## Ga3PBi2 (space group Imm2, orthorhombic)
SevenNet-l3i5 (machine-learned potential) results
unit cell volume (Z = 2): 341.8 Å³

## BaSrO4 (space group C2/m, monoclinic)
PBEsol results
unit cell volume: 178.4 Å³
number of atoms in the cell: 12

## Al8Rh2Eu2SiGe3 (space group I4mm, tetragonal)
PBEsol results
volume of the conventional unit cell: 577.3 Å³
number of formula units Z: 2

## scandia (space group C2/m, monoclinic)
GAM results
cell volume V (20 atoms): 249.9 Å³

## CuIrZr (space group Cmcm, orthorhombic)
HSE06 results
unit cell volume: 196.4 Å³
number of atoms in the cell: 12
volume per atom: 16.36 Å³

## hcp magnesium (space group P63/mmc, hexagonal)
LAK results
cell volume: 44.52 Å³
number of atoms in the cell: 2

## AlAgSSe (space group Cc, monoclinic)
rMS-RPBEl results
conventional cell volume: 373.3 Å³
number of atoms in the cell: 16

## Ca3BaS4 (space group Cmmm, orthorhombic)
r2SCAN results
unit cell volume (16 atoms): 410.1 Å³
volume per atom: 25.63 Å³

## B2 PdZr
PBEsol results
unit cell volume (2 atoms): 36.21 Å³

## WIn31P32 (space group P-43m)
r2SCAN+rVV10 results
cell volume V (64 atoms): 1622 Å³

## AgHfSi2 (space group P4/nmm, tetragonal)
HSE03+SOC results
cell volume (Z = 2): 133.5 Å³

## Rh3Ni2La (space group P6/mmm, hexagonal)
r2SCAN results
unit cell volume: 95.94 Å³
number of formula units Z: 1

## Ir2ZrCa (space group P4/mmm, tetragonal)
r2SCAN results
unit-cell volume (4 atoms): 75.27 Å³
volume per atom: 18.82 Å³

## CoNi3GeSi3 (space group Pm)
LDA results
cell volume V (Z = 1): 94.27 Å³
volume per atom: 11.78 Å³

## PbSiCTe (space group R3m, rhombohedral)
rVV10 results
volume of the conventional unit cell (hexagonal axes, Z = 3): 328.2 Å³

## MoZr3 (space group Immm, orthorhombic)
HSE03 results
cell volume: 168.4 Å³
number of formula units Z: 2

## ZnHgSeTe (space group P3m1, trigonal)
PBEsol results
volume of the conventional unit cell: 113.5 Å³
number of formula units Z: 1

## In8P7N (space group P3m1, trigonal)
MACE-MPA-0+D3(BJ) (machine-learned potential) results
unit cell volume: 386.4 Å³
number of atoms in the cell: 16
volume per atom: 24.15 Å³

## SnBaPoO6 (space group P312, trigonal)
r2SCAN+rVV10 results
unit-cell volume: 148.9 Å³
number of formula units Z: 1

## MoCu5 (space group P-62m)
r2SCAN results
conventional cell volume (Z = 1): 73.46 Å³

## CrB-type YCo (space group Cmcm)
r2SCAN results
volume of the unit cell (8 atoms): 160.8 Å³

## Ni2RhCa2 (space group Immm, orthorhombic)
AM05 results
unit cell volume (10 atoms): 179.8 Å³
volume per atom: 17.98 Å³

## Ta3Al2 (space group P4/mbm)
PBEsol results
unit cell volume: 165.5 Å³
number of formula units Z: 2
volume per atom: 16.55 Å³

## Au2FeMn5N2 (space group I4/mmm, tetragonal)
PET-OMat-S (machine-learned potential) results
cell volume (Z = 2): 248.8 Å³